[r2SCAN+SOC] monoclinic Br4Cl2Cs2Th in C2/m, no. 12: energy separation of the spin-split valence bands = 0.00 meV, spin-splitting parameter α of the valence band = 0.00 eV Å, energy separation of the spin-split conduction bands = 0.00 meV, conduction-band spin-splitting coefficient α = 0.00 eV Å
[r2SCAN+SOC] RbTiIO6 in P312: energy separation of the spin-split valence bands = 1 meV, energy separation of the spin-split conduction bands = 0.00 meV
[r2SCAN+SOC] triclinic C14H13N5O2S in P-1, no. 2: energy separation of the spin-split valence bands = 0.00 meV, spin-splitting parameter α of the valence band = 0.00 eV Å, energy separation of the spin-split conduction bands = 0.00 meV, conduction-band spin-splitting coefficient α = 0.00 eV Å
[r2SCAN+SOC] Fr2ThO3 in C2/m: energy separation of the spin-split valence bands = 0.00 meV, spin-splitting parameter α of the valence band = 0.00 eV Å, energy separation of the spin-split conduction bands = 0.00 meV, conduction-band spin-splitting coefficient α = 0.00 eV Å
[r2SCAN+SOC] trigonal Cr2O8Zr in P-3m1, no. 164: energy separation of the spin-split valence bands = 0.00 meV, spin-splitting parameter α of the valence band = 0.00 eV Å, energy separation of the spin-split conduction bands = 0.00 meV, conduction-band spin-splitting coefficient α = 0.00 eV Å
[r2SCAN+SOC] C12H14N4O6 in P-1: energy separation of the spin-split valence bands = 0.00 meV, spin-splitting parameter α of the valence band = 0.00 eV Å, energy separation of the spin-split conduction bands = 0.00 meV, conduction-band spin-splitting coefficient α = 0.00 eV Å
[r2SCAN+SOC] Rb2PdI2Br4 in I4/mmm: energy separation of the spin-split valence bands = 0.00 meV, spin-splitting parameter α of the valence band = 0.00 eV Å, energy separation of the spin-split conduction bands = 0.00 meV, conduction-band spin-splitting coefficient α = 0.00 eV Å
[r2SCAN+SOC] orthorhombic HgLuRbS3 in Cmcm, no. 63: energy separation of the spin-split valence bands = 0.00 meV, spin-splitting parameter α of the valence band = 0.00 eV Å, energy separation of the spin-split conduction bands = 0.00 meV, conduction-band spin-splitting coefficient α = 0.00 eV Å
[r2SCAN+SOC] monoclinic GeKLaSe4 in P2_1, no. 4: energy separation of the spin-split valence bands = 15 meV, spin-splitting parameter α of the valence band = 0.20 eV Å, energy separation of the spin-split conduction bands = 0.00 meV
[r2SCAN+SOC] YInTe2 in C2/m: energy separation of the spin-split valence bands = 0.00 meV, spin-splitting parameter α of the valence band = 0.00 eV Å, energy separation of the spin-split conduction bands = 0.00 meV, conduction-band spin-splitting coefficient α = 0.00 eV Å
[r2SCAN+SOC] monoclinic Cl6H2Te in C2/c, no. 15: energy separation of the spin-split valence bands = 0.00 meV, spin-splitting parameter α of the valence band = 0.00 eV Å, energy separation of the spin-split conduction bands = 0.00 meV, conduction-band spin-splitting coefficient α = 0.00 eV Å
[r2SCAN+SOC] orthorhombic F16Ga2Sr5 in Ccce, no. 68: energy separation of the spin-split valence bands = 0.00 meV, spin-splitting parameter α of the valence band = 0.00 eV Å, energy separation of the spin-split conduction bands = 0.00 meV, conduction-band spin-splitting coefficient α = 0.00 eV Å
[r2SCAN+SOC] monoclinic BaK2S4Sn2 in C2/m, no. 12: energy separation of the spin-split valence bands = 0.00 meV, spin-splitting parameter α of the valence band = 0.00 eV Å, energy separation of the spin-split conduction bands = 0.00 meV, conduction-band spin-splitting coefficient α = 0.00 eV Å
[r2SCAN+SOC] monoclinic C5H6BrClN4 in C2/c, no. 15: energy separation of the spin-split valence bands = 0.00 meV, spin-splitting parameter α of the valence band = 0.00 eV Å, energy separation of the spin-split conduction bands = 0.00 meV, conduction-band spin-splitting coefficient α = 0.00 eV Å
[r2SCAN+SOC] rhombohedral Pt3S8Te in R-3m, no. 166: energy separation of the spin-split valence bands = 0.00 meV, spin-splitting parameter α of the valence band = 0.00 eV Å, energy separation of the spin-split conduction bands = 0.00 meV, conduction-band spin-splitting coefficient α = 0.00 eV Å
[r2SCAN+SOC] Sc2SnSe4 in C2/m: energy separation of the spin-split valence bands = 0.00 meV, spin-splitting parameter α of the valence band = 0.00 eV Å, energy separation of the spin-split conduction bands = 0.00 meV, conduction-band spin-splitting coefficient α = 0.00 eV Å
[r2SCAN+SOC] LiGaHfCl6 in P-31c: energy separation of the spin-split valence bands = 0.00 meV, spin-splitting parameter α of the valence band = 0.00 eV Å, energy separation of the spin-split conduction bands = 0.00 meV, conduction-band spin-splitting coefficient α = 0.00 eV Å
[r2SCAN+SOC] monoclinic C16H12N2S2 in P2_1/m, no. 11: energy separation of the spin-split valence bands = 0.00 meV, spin-splitting parameter α of the valence band = 0.00 eV Å, energy separation of the spin-split conduction bands = 0.00 meV, conduction-band spin-splitting coefficient α = 0.00 eV Å
[r2SCAN+SOC] monoclinic At2Pb3Te2 in C2/m, no. 12: energy separation of the spin-split valence bands = 0.00 meV, spin-splitting parameter α of the valence band = 0.00 eV Å, energy separation of the spin-split conduction bands = 0.00 meV, conduction-band spin-splitting coefficient α = 0.00 eV Å
[r2SCAN+SOC] rhombohedral Cl6IrLiNa2 in R3, no. 146: energy separation of the spin-split valence bands = 9 meV, energy separation of the spin-split conduction bands = 6 meV
[r2SCAN+SOC] monoclinic K3O6RhY2 in C2/m, no. 12: energy separation of the spin-split valence bands = 0.00 meV, spin-splitting parameter α of the valence band = 0.00 eV Å, energy separation of the spin-split conduction bands = 0.00 meV, conduction-band spin-splitting coefficient α = 0.00 eV Å
[r2SCAN+SOC] tetragonal As2Ca2Mg2O in I4/mmm, no. 139: energy separation of the spin-split valence bands = 0.00 meV, spin-splitting parameter α of the valence band = 0.00 eV Å, energy separation of the spin-split conduction bands = 0.00 meV, conduction-band spin-splitting coefficient α = 0.00 eV Å
[r2SCAN+SOC] monoclinic C8H2Cl5N in P2_1/m, no. 11: energy separation of the spin-split valence bands = 0.00 meV, spin-splitting parameter α of the valence band = 0.00 eV Å, energy separation of the spin-split conduction bands = 0.00 meV, conduction-band spin-splitting coefficient α = 0.00 eV Å
[r2SCAN+SOC] C14H15Cl2HgN3 in P-1: energy separation of the spin-split valence bands = 0.00 meV, spin-splitting parameter α of the valence band = 0.00 eV Å, energy separation of the spin-split conduction bands = 0.00 meV, conduction-band spin-splitting coefficient α = 0.00 eV Å
[r2SCAN+SOC] cubic AsAuF6 in Ia-3, no. 206: energy separation of the spin-split valence bands = 0.00 meV, spin-splitting parameter α of the valence band = 0.00 eV Å, energy separation of the spin-split conduction bands = 0.00 meV, conduction-band spin-splitting coefficient α = 0.00 eV Å
[r2SCAN+SOC] rhombohedral HgO2Sr in R-3m, no. 166: energy separation of the spin-split valence bands = 0.00 meV, spin-splitting parameter α of the valence band = 0.00 eV Å, energy separation of the spin-split conduction bands = 0.00 meV, conduction-band spin-splitting coefficient α = 0.00 eV Å
[r2SCAN+SOC] KH2PO3S in Cm: energy separation of the spin-split valence bands = 43 meV, energy separation of the spin-split conduction bands = 0.00 meV
[r2SCAN+SOC] monoclinic C10H8Hg2N6S4 in C2/c, no. 15: energy separation of the spin-split valence bands = 0.00 meV, spin-splitting parameter α of the valence band = 0.00 eV Å, energy separation of the spin-split conduction bands = 0.00 meV, conduction-band spin-splitting coefficient α = 0.00 eV Å
[r2SCAN+SOC] triclinic ordered In0.5Ga1.5O3 in P-1, no. 2: energy separation of the spin-split valence bands = 0.00 meV, spin-splitting parameter α of the valence band = 0.00 eV Å, energy separation of the spin-split conduction bands = 0.00 meV, conduction-band spin-splitting coefficient α = 0.00 eV Å
[r2SCAN+SOC] monoclinic HLiN2O6 in C2/c, no. 15: energy separation of the spin-split valence bands = 0.00 meV, spin-splitting parameter α of the valence band = 0.00 eV Å, energy separation of the spin-split conduction bands = 0.00 meV, conduction-band spin-splitting coefficient α = 0.00 eV Å
[r2SCAN+SOC] C16H10O5 in Pc: energy separation of the spin-split valence bands = 0.00 meV, energy separation of the spin-split conduction bands = 0.00 meV
[r2SCAN+SOC] C26H31NO3 in P1: energy separation of the spin-split valence bands = 1 meV, energy separation of the spin-split conduction bands = 0.00 meV